r2SCAN+U predicts that the neutral Va$_\text{O}$ defect in YMoO$_{3}$ (space group Pnma, no. 62) (8d (0.19, 0.57, 0.68), O-rich chemical potentials) has a change in total magnetic moment of 0.0 μB.
r²SCAN gives NbPd$_{4}$Pt (space group Cmmm, no. 65) a shear modulus μ of 80.7 GPa, an elastic modulus of 214 GPa, a Poisson's ratio of 0.33, a crystal density of 12.9 g/cm^3, a bulk modulus of elasticity of 206 GPa and a universal anisotropy index A^U of 0.38.
r²SCAN gives BiMgSc$_{2}$O$_{6}$ (space group R3, no. 146) a convex hull distance ΔE$_{hull}$ of 98 meV/atom, an E$_{coh}$ of 5.67 eV atom⁻¹, a crystal density of 5.68 g/cm^3 and a formation enthalpy with spin-orbit coupling of -2.710 eV atom⁻¹.
strained cells' levels (r2SCAN, without spin-orbit coupling) gives CuAgP$_{4}$ (space group P$\bar{1}$, no. 2) (temperature: 600, bands: hse06, carriers: holes, doping: 19) a DP constant for holes of 2.5 eV.
r2SCAN + spin-orbit coupling gives Na3Sc2SbSe6 (space group C2/m) a spin splitting ΔE$_{VB}$ of 0.00 meV, a valence-band spin-splitting strength α$_{v}$ of 0.00 eV Å, a spin splitting of the conduction band of 0.00 meV and a spin-splitting coefficient α for conduction electrons of 0.00 eV Å.
HSE06 gives the (Sn$_\text{Ge}$ + Va$_\text{Ge}$) complex in zinc-blende Si$_{0.5}$Ge$_{0.5}$ (ordered mixed crystal) (remark: Sn_Ge–v_Ge(-2) can rearrange into a lower defect; Sn_Ge(0) can rearrange into a lower defect; v_Ge(-3) can rearrange into a lower defect) an E$_{bind}$ (positive if bound) for E$_{F}$ at the CBM of 0.20 eV.
PBEsol predicts that K$_{2}$Li$_{2}$ThO$_{4}$ (space group C2/m, no. 12) has an atomic volume of 15.9 Å³ per atom.
r2SCAN+rVV10 gives LaYAg$_{2}$Sb$_{4}$ (space group P4mm, no. 99) an ω$_{p}$ of 4.37 eV, a root-mean-square Fermi velocity of 8.31 ×10⁵ m/s, a figure of merit ρ$_{0λ}$ of 25.2 ×10⁻¹⁶ Ω m², a minimum plasma frequency of 1.46 eV, a max. plasma freq. of 5.25 eV and a resistivity–mean free path product along the best axis of 18.0 ×10⁻¹⁶ Ω m².
r2SCAN+U gives LiFeMoO$_{4}$Cl (space group P2$_{1}$/m, no. 11) a m$_{h}$* along c of 3.5 m0.
r²SCAN gives Sr$_{5}$Rh$_{14}$B$_{10}$ (space group Fmmm, no. 69) a ρλ along the worst axis of 49.9 ×10⁻¹⁶ Ω m².
r²SCAN predicts that Sr$_{2}$TiPd$_{3}$As$_{4}$ (space group P$\bar{4}$m2, no. 115) has a number of 3d electrons per titanium atom in filled states of 2.9, an E$_{F}$-referenced center of mass of the occupied Ti 3d partial DOS of -1.94 eV, a number of 4d electrons per palladium atom in filled states of 9.3, an E$_{F}$-referenced center of mass of the occupied Pd 4d partial DOS of -3.46 eV, a number of 4s electrons per arsenic atom in filled states of 1.7 and an E$_{F}$-referenced center of mass of the occupied As 4s partial DOS of -11.46 eV.
r²SCAN gives Ca2Pd6ZnB (space group R-3m) a reflectance at 450 nm of 54 %, a reflectance at 550 nm of 57 %, a reflectance at 633 nm of 60 % and a reflectance at 650 nm of 59 %.
r2SCAN+rVV10 with HSE06 band edges predicts that La-site Zr in CuLa$_{3}$Se$_{7}$Sn (space group P6$_{3}$, no. 173) has a zero-phonon line energy E$_{ZPL}$ for capture of a hole by the defect with charge 0 of 1.65 eV, a relaxation energy E$_{rel}$ (hole capture, initial charge 0) of 0.26 eV, an average phonon energy for hole capture in charge state 0 of 18 meV, a S (Huang–Rhys, lower bound) for h⁺ capture at q = 0 of 14.9, a ΔE$_{b}$ (classical, nonradiative hole capture, q = 0) of 1.83 eV and a vertical emission energy for radiative hole capture by the 0 state of 1.38 eV.
r²SCAN predicts that GdIn (space group Pmmm, no. 47) has an interband part of Im ε(ω) at a photon energy of 0.5 eV of 39, an interband part of Im ε(ω) at a photon energy of 0.75 eV of 32, an interband part of Im ε(ω) at a photon energy of 1 eV of 27, an interband part of Im ε(ω) at a photon energy of 1.25 eV of 18, an interband part of Im ε(ω) at a photon energy of 1.5 eV of 17 and an interband part of Im ε(ω) at a photon energy of 2 eV of 19.
r²SCAN predicts that ordered In$_{0.6}$Ga$_{0.4}$As$_{0.8}$Sb$_{0.2}$ (space group R3m, no. 160) has a softest optical mode frequency at q = 0 (negative if unstable) of 29.62 cm^-1.
PBEsol predicts that LuZnF$_{5}$ (space group C2/c, no. 15) has a conduction-band effective mass of 0.52 m0.
PBEsol gives ordered In$_{0.75}$Al$_{0.25}$P$_{0.75}$As$_{0.25}$ (space group Cm, no. 8) a softest optical mode frequency at q = 0 (negative if unstable) of 47.64 cm^-1.
r2SCAN+rVV10 predicts that a molybdenum phosphide (0001)/barium nickelate (10$\bar{1}$0) junction (remark: this method failed a lab check: work of separation) has a W$_{sep}$ of 2.19 J/m^2.
r2SCAN+U gives Fr$_{2}$CeAgCl$_{6}$ (space group Fm$\bar{3}$m, no. 225) a Ce atomic magnetic moment μ(Ce) of 0.99 μB.
HSE06 predicts that the C$_\text{P}$ defect in ZnSiAsP (space group Cc, no. 9) has an E(0/-1) - E$_{VBM}$ of 0.03 eV and an E$_{CBM}$ - E(0/-1) of 1.78 eV.
r2SCAN+rVV10 gives Na$_{2}$ZrBr$_{6}$ (space group P$\bar{3}$1m, no. 162) an avg. Bader vol. (Na) of 9.3 Å³, an avg. Bader vol. (Zr) of 12.7 Å³ and an avg. Bader vol. (Br) of 39.7 Å³.
r²SCAN gives τ-manganese aluminum (temp. 300 K) a frequency at which the normalised accumulated lattice thermal conductivity for 100 nm crystallites reaches 50% of 166 cm^-1 and a frequency at which the normalised accumulated lattice thermal conductivity for 100 nm crystallites reaches 90% of 276 cm^-1.
r2SCAN+rVV10 gives a NiSi$_{2}$(111) contact to ML SnSe$_{2}$ an energy per unit area to separate the interface into unrelaxed slabs of 0.903 J/m^2, a height of the monolayer above the substrate surface of 2.394 Å and a work function Φ of the contact of 4.763 eV.
r²SCAN predicts that K2N2Cl (space group C2/m) has an offset of the first spectral maximum above the first inflection of 0.5 eV.